With r²SCAN+rVV10, we obtain for Bi₃TeS₂ [P3̄m1] a convex hull distance ΔE_hull of 36 meV/atom, a cohesive energy E_c of 3.01 eV atom⁻¹, a DOS at the Fermi level of 0.04 per eV per atom, an unrenormalized Sommerfeld coefficient γ_0 of 0.60 mJ/(mol K²), a mass per unit volume of 7.54 g/cc and a SOC-corrected formation energy of -0.214 eV atom⁻¹. With r²SCAN+rVV10, we obtain for ZrAg₃Br₈ [R3̄m] a convex hull distance ΔE_hull of 27 meV/atom, a cohesive energy E_c of 3.14 eV atom⁻¹, a DOS at the Fermi level of 0.56 per eV per atom, an unrenormalized Sommerfeld coefficient γ_0 of 15.8 mJ/(mol K²) and a mass per unit volume of 5.14 g/cc. Calculations on NiFe₂Mn [P4/mmm] (+1.6% biaxial (001) strain at constant perpendicular cell length) with PBEsol+DMFT yield a Sommerfeld constant of 48.16 mJ/(mol K²). Calculations on V₃Ca₅O₁₃ [P6₃/m] with DFT-r2SCAN yield a constant-volume heat capacity at 50 K of 69 J/(mol K), a constant-volume heat capacity at 100 K of 187 J/(mol K), a constant-volume heat capacity at 200 K of 330 J/(mol K), a constant-volume heat capacity at 298 K of 399 J/(mol K), a constant-volume heat capacity at 600 K of 481 J/(mol K) and a constant-volume heat capacity at 1000 K of 506 J/(mol K). With r²SCAN+rVV10, we obtain for glassy As-Se-Ge (35 at.% Se and 27 at.% Ge, balance As) (remark: a learned potential made the glass) a vibrational entropy at 300 K of 4.63 k_B per atom and a zero-point energy of 28.5 meV/atom. Calculations on glassy zirconium tantalum oxide (Ta/(Zr+Ta) = 0.29) with r²SCAN+rVV10 (remark: a learned potential made the glass) yield a vibrational entropy at 300 K of 2.32 k_B per atom and a zero-point energy of 69.5 meV/atom. With PBEsol+DMFT, we obtain for Co₂B₃ [P6₃/mmc] a Sommerfeld constant of 6.820 mJ/(mol K²). With PBEsol+DMFT, we obtain for Ni8PdAu3 [P-6m2] a Sommerfeld constant of 190.7 mJ/(mol K²). With r²SCAN+U, we obtain for FeMg₄O₅ [P1̄] a constant-volume heat capacity at 50 K of 7 J/(mol K), a constant-volume heat capacity at 100 K of 49 J/(mol K), a constant-volume heat capacity at 200 K of 142 J/(mol K), a constant-volume heat capacity at 298 K of 189 J/(mol K), a constant-volume heat capacity at 600 K of 232 J/(mol K) and a constant-volume heat capacity at 1000 K of 243 J/(mol K). With PBEsol+DMFT, we obtain for MoFeRhNi [I-4m2] a Sommerfeld constant of 57.24 mJ/(mol K²). With DFT-r2SCAN, we obtain for Sc4SbN3 [P63/mmc] a convex hull distance ΔE_hull of 121 meV/atom, a cohesive energy E_c of 5.92 eV atom⁻¹, a DOS at the Fermi level of 0.34 per eV per atom, an unrenormalized Sommerfeld coefficient γ_0 of 6.40 mJ/(mol K²), a mass per unit volume of 5.09 g/cc and a SOC-corrected formation energy of -1.794 eV atom⁻¹. With DFT-r2SCAN, we obtain for SbAs3 [Pmm2] a cohesive energy E_c of 2.74 eV atom⁻¹, a DOS at the Fermi level of 0.08 per eV per atom, an unrenormalized Sommerfeld coefficient γ_0 of 0.76 mJ/(mol K²), a mass per unit volume of 5.90 g/cc and a SOC-corrected formation energy of 0.051 eV atom⁻¹. With DFT-r2SCAN, we obtain for Cu₅Pd₅B₂ [F4̄3m] a convex hull distance ΔE_hull of 27 meV/atom, a cohesive energy E_c of 4.52 eV atom⁻¹, a DOS at the Fermi level of 0.29 per eV per atom, an unrenormalized Sommerfeld coefficient γ_0 of 8.2 mJ/(mol K²) and a mass per unit volume of 9.95 g/cc. With PBEsol+DMFT, we obtain for MoV₃N₄ [P6̄m2] a Sommerfeld constant of 7.768 mJ/(mol K²). Calculations on Tl₂Pd [I4/mcm] with DFT-r2SCAN yield a convex hull distance ΔE_hull of 5 meV/atom, a cohesive energy E_c of 2.92 eV atom⁻¹, a DOS at the Fermi level of 0.40 per eV per atom, an unrenormalized Sommerfeld coefficient γ_0 of 2.85 mJ/(mol K²), a mass per unit volume of 12.65 g/cc and a SOC-corrected formation energy of -0.168 eV atom⁻¹. With DFT-r2SCAN, we obtain for Mg4Pd2Sn3 [C2/m] a convex hull distance ΔE_hull of 81 meV/atom, a cohesive energy E_c of 3.13 eV atom⁻¹, a DOS at the Fermi level of 0.35 per eV per atom, an unrenormalized Sommerfeld coefficient γ_0 of 7.56 mJ/(mol K²), a mass per unit volume of 5.99 g/cc and a SOC-corrected formation energy of -0.371 eV atom⁻¹.